Computed values

At the r2SCAN+SOC level, monoclinic barium bismuth oxide in No. 12 (remark: The undoped crystal's own electrons and holes change the coefficient by 10 μV/K or more up to 10¹⁸ per cm³ at 300 K, up to 10²⁰ at 600 K and up to 10²⁰ at 900 K, and the second set's often at heavier doping and lower temperature too. Those values, of which some even have their sign reversed, hang on the gap, and on giving electrons and holes the same relaxation time. r2SCAN usually makes a gap too narrow. HSE06 gives these bands a gap of 0.59 eV) shows a thermopower of the undoped material at 300 K assuming DOS-proportional scattering of -364 uV/K, a thermopower of the undoped material at 600 K assuming DOS-proportional scattering of -204 uV/K and a thermopower of the undoped material at 900 K assuming DOS-proportional scattering of -150 uV/K. According to r2SCAN+SOC, Ag2VO6As in No. 2 (remark: The undoped crystal's own electrons and holes change the coefficient by 10 μV/K or more up to 10¹⁸ per cm³ at 900 K, and the second set's often at heavier doping and lower temperature too. Those values hang on the gap, and on giving electrons and holes the same relaxation time. r2SCAN usually makes a gap too narrow. HSE06 gives these bands a gap of 2.88 eV; The holes are so heavy that they may hop rather than move in bands, which the calculation assumes) has a thermopower of the undoped material at 900 K assuming DOS-proportional scattering of -845 uV/K. According to HSE06+SOC, Hf2Pt2GaSb in I-42d has a thermopower of the undoped material at 900 K assuming DOS-proportional scattering of 22 uV/K. According to r2SCAN+SOC, InTeSe3 in No. 11 (remark: The undoped crystal's own electrons and holes change the coefficient by 10 μV/K or more up to 10²¹ per cm³ at 300 K, up to 10²¹ at 600 K and up to 10²¹ at 900 K, and the second set's often at heavier doping and lower temperature too. Those values hang on the overlap, and on giving electrons and holes the same relaxation time. r2SCAN can close a real gap. HSE06 gives these bands no gap) has a thermopower of the undoped material at 300 K assuming DOS-proportional scattering of -9 uV/K, a thermopower of the undoped material at 600 K assuming DOS-proportional scattering of -13 uV/K and a thermopower of the undoped material at 900 K assuming DOS-proportional scattering of -18 uV/K. At the r2SCAN+SOC level, PdNdAs in No. 194 (remark: The undoped crystal's own electrons and holes change the coefficient by 10 μV/K or more up to 10²⁰ per cm³ at 300 K, up to 10²¹ at 600 K and up to 10²¹ at 900 K, and the second set's often at heavier doping and lower temperature too. Those values, of which some even have their sign reversed, hang on the overlap, and on giving electrons and holes the same relaxation time. r2SCAN can close a real gap. In the DFT code and without spin-orbit coupling, HSE06 gives these bands no gap) shows a thermopower of the undoped material at 300 K assuming DOS-proportional scattering of 68 uV/K, a thermopower of the undoped material at 600 K assuming DOS-proportional scattering of 104 uV/K and a thermopower of the undoped material at 900 K assuming DOS-proportional scattering of 92 uV/K. At the r2SCAN+SOC level, NbGa3 in I4/mmm (remark: The undoped crystal's own electrons and holes change the coefficient by 10 μV/K or more up to 10²¹ per cm³ at 300 K, up to 10²¹ at 600 K and up to 10²¹ at 900 K, and the second set's often at heavier doping and lower temperature too. Those values, of which some even have their sign reversed, hang on the overlap, and on giving electrons and holes the same relaxation time. HSE06 gives these bands no gap) shows a thermopower of the undoped material at 300 K assuming DOS-proportional scattering of -21 uV/K, a thermopower of the undoped material at 600 K assuming DOS-proportional scattering of -30 uV/K and a thermopower of the undoped material at 900 K assuming DOS-proportional scattering of -25 uV/K. At the HSE06+SOC level, TaRuAs in F-43m shows a thermopower of the undoped material at 900 K assuming DOS-proportional scattering of -609 uV/K. According to r2SCAN+SOC, In4CuAg3Te8 in No. 81 (remark: The undoped crystal's own electrons and holes change the coefficient by 10 μV/K or more up to 10¹⁸ per cm³ at 600 K and up to 10¹⁹ at 900 K, and the second set's often at heavier doping and lower temperature too. Those values, of which some even have their sign reversed, hang on the gap, and on giving electrons and holes the same relaxation time. r2SCAN usually makes a gap too narrow. HSE06 gives these bands a gap of 0.77 eV) has a thermopower of the undoped material at 300 K assuming DOS-proportional scattering of -555 uV/K, a thermopower of the undoped material at 600 K assuming DOS-proportional scattering of -266 uV/K and a thermopower of the undoped material at 900 K assuming DOS-proportional scattering of -176 uV/K. At the r2SCAN+SOC level, CuNa2As in No. 63 (remark: The undoped crystal's own electrons and holes change the coefficient by 10 μV/K or more up to 10¹⁹ per cm³ at 900 K, and the second set's often at heavier doping and lower temperature too. Those values hang on the gap, and on giving electrons and holes the same relaxation time. r2SCAN usually makes a gap too narrow. HSE06 gives these bands a gap of 1.27 eV) shows a thermopower of the undoped material at 600 K assuming DOS-proportional scattering of -636 uV/K and a thermopower of the undoped material at 900 K assuming DOS-proportional scattering of -447 uV/K. At the r2SCAN+SOC level, DyCuGe in P63mc (remark: The undoped crystal's own electrons and holes change the coefficient by 10 μV/K or more up to 10²¹ per cm³ at 300 K, up to 10²¹ at 600 K and up to 10²¹ at 900 K, and the second set's often at heavier doping and lower temperature too. Those values, of which some even have their sign reversed, hang on the overlap, and on giving electrons and holes the same relaxation time. r2SCAN can close a real gap. In the DFT code and without spin-orbit coupling, HSE06 gives these bands no gap) shows a thermopower of the undoped material at 300 K assuming DOS-proportional scattering of 3 uV/K, a thermopower of the undoped material at 600 K assuming DOS-proportional scattering of 18 uV/K and a thermopower of the undoped material at 900 K assuming DOS-proportional scattering of 33 uV/K. At the HSE06+SOC level, Ga4GeSb2Te in No. 121 shows a thermopower of the undoped material at 600 K assuming DOS-proportional scattering of -410 uV/K and a thermopower of the undoped material at 900 K assuming DOS-proportional scattering of -302 uV/K. At the HSE06+SOC level, YMgCuP2 in P3m1 shows a thermopower of the undoped material at 600 K assuming DOS-proportional scattering of 447 uV/K and a thermopower of the undoped material at 900 K assuming DOS-proportional scattering of 314 uV/K. According to r2SCAN+SOC, RuAsTe in No. 14 (remark: The undoped crystal's own electrons and holes change the coefficient by 10 μV/K or more up to 10¹⁹ per cm³ at 900 K, and the second set's often at heavier doping and lower temperature too. Those values hang on the gap, and on giving electrons and holes the same relaxation time. r2SCAN usually makes a gap too narrow. HSE06 gives these bands a gap of 1.60 eV) has a thermopower of the undoped material at 600 K assuming DOS-proportional scattering of -357 uV/K and a thermopower of the undoped material at 900 K assuming DOS-proportional scattering of -351 uV/K. At the r2SCAN+SOC level, AlB2-type zirconium boride (remark: The undoped crystal's own electrons and holes change the coefficient by 10 μV/K or more up to 10²¹ per cm³ at 300 K, up to 10²¹ at 600 K and up to 10²¹ at 900 K, and the second set's often at heavier doping and lower temperature too. Those values, of which some even have their sign reversed, hang on the overlap, and on giving electrons and holes the same relaxation time. r2SCAN can close a real gap. HSE06 gives these bands no gap) shows a thermopower of the undoped material at 300 K assuming DOS-proportional scattering of -1 uV/K, a thermopower of the undoped material at 600 K assuming DOS-proportional scattering of -2 uV/K and a thermopower of the undoped material at 900 K assuming DOS-proportional scattering of -5 uV/K. At the r2SCAN+SOC level, AuYbSb in No. 186 (remark: The undoped crystal's own electrons and holes change the coefficient by 10 μV/K or more up to 10²¹ per cm³ at 300 K, up to 10²¹ at 600 K and up to 10²¹ at 900 K, and the second set's often at heavier doping and lower temperature too. Those values, of which some even have their sign reversed, hang on the overlap, and on giving electrons and holes the same relaxation time. r2SCAN can close a real gap) shows a thermopower of the undoped material at 300 K assuming DOS-proportional scattering of -37 uV/K, a thermopower of the undoped material at 600 K assuming DOS-proportional scattering of -71 uV/K and a thermopower of the undoped material at 900 K assuming DOS-proportional scattering of -72 uV/K. According to HSE06+SOC, Li7Ge2 in No. 65 has a thermopower of the undoped material at 300 K assuming DOS-proportional scattering of 2 uV/K, a thermopower of the undoped material at 600 K assuming DOS-proportional scattering of 6 uV/K and a thermopower of the undoped material at 900 K assuming DOS-proportional scattering of 8 uV/K. According to r2SCAN+SOC, BiCa2Ba2SbO in No. 107 (remark: The undoped crystal's own electrons and holes change the coefficient by 10 μV/K or more up to 10¹⁹ per cm³ at 600 K and up to 10¹⁹ at 900 K, and the second set's often at heavier doping and lower temperature too. Those values hang on the gap, and on giving electrons and holes the same relaxation time. r2SCAN usually makes a gap too narrow. HSE06 gives these bands a gap of 0.39 eV) has a thermopower of the undoped material at 300 K assuming DOS-proportional scattering of -148 uV/K, a thermopower of the undoped material at 600 K assuming DOS-proportional scattering of -93 uV/K and a thermopower of the undoped material at 900 K assuming DOS-proportional scattering of -63 uV/K. According to HSE06+SOC, AuK3Ge4 in No. 59 has a thermopower of the undoped material at 600 K assuming DOS-proportional scattering of -265 uV/K and a thermopower of the undoped material at 900 K assuming DOS-proportional scattering of -111 uV/K. At the r2SCAN+SOC level, sodium monouranate in No. 55 shows a thermopower of the undoped material at 900 K assuming DOS-proportional scattering of 864 uV/K. According to HSE06+SOC, CdSnSbP in I212121 has a thermopower of the undoped material at 300 K assuming DOS-proportional scattering of -478 uV/K, a thermopower of the undoped material at 600 K assuming DOS-proportional scattering of -239 uV/K and a thermopower of the undoped material at 900 K assuming DOS-proportional scattering of -160 uV/K. According to HSE06+SOC, stannite HgCu2SiTe4 in No. 121 has a thermopower of the undoped material at 600 K assuming DOS-proportional scattering of -456 uV/K and a thermopower of the undoped material at 900 K assuming DOS-proportional scattering of -325 uV/K. At the r2SCAN+SOC level, half-Heusler PdScSb (remark: The undoped crystal's own electrons and holes change the coefficient by 10 μV/K or more up to 10¹⁸ per cm³ at 300 K, up to 10¹⁹ at 600 K and up to 10²⁰ at 900 K, and the second set's often at heavier doping and lower temperature too. Those values hang on the gap, and on giving electrons and holes the same relaxation time. HSE06 gives these bands a gap of 0.40 eV) shows a thermopower of the undoped material at 300 K assuming DOS-proportional scattering of 446 uV/K, a thermopower of the undoped material at 600 K assuming DOS-proportional scattering of 238 uV/K and a thermopower of the undoped material at 900 K assuming DOS-proportional scattering of 173 uV/K. According to r2SCAN+SOC, CaP7 in P21/c (remark: The undoped crystal's own electrons and holes change the coefficient by 10 μV/K or more up to 10¹⁸ per cm³ at 900 K, and the second set's often at heavier doping and lower temperature too. Those values hang on the gap, and on giving electrons and holes the same relaxation time. r2SCAN usually makes a gap too narrow. HSE06 gives these bands a gap of 1.62 eV) has a thermopower of the undoped material at 600 K assuming DOS-proportional scattering of -567 uV/K and a thermopower of the undoped material at 900 K assuming DOS-proportional scattering of -323 uV/K. At the HSE06+SOC level, cinnabar-type mercury(II) selenide in No. 154 shows a thermopower of the undoped material at 900 K assuming DOS-proportional scattering of -800 uV/K. According to r2SCAN+SOC, BeCd3O4 in No. 31 (remark: The undoped crystal's own electrons and holes change the coefficient by 10 μV/K or more up to 10¹⁹ per cm³ at 900 K, and the second set's often at heavier doping and lower temperature too. Those values, of which some even have their sign reversed, hang on the gap, and on giving electrons and holes the same relaxation time. r2SCAN usually makes a gap too narrow. HSE06 gives these bands a gap of 1.84 eV) has a thermopower of the undoped material at 600 K assuming DOS-proportional scattering of -701 uV/K and a thermopower of the undoped material at 900 K assuming DOS-proportional scattering of -444 uV/K.